Calculated properties

r2SCAN+U predicts that the potassium copper oxide K2CuO2 (Immm) has a cell volume V (10 atoms) of 152.4 Å³ and a volume per atom of 15.24 Å³.
r2SCAN predicts that LiWRu2 intermetallic (Fm-3m) has a cell volume V of 216.2 Å³ and a number of atoms in the cell of 16.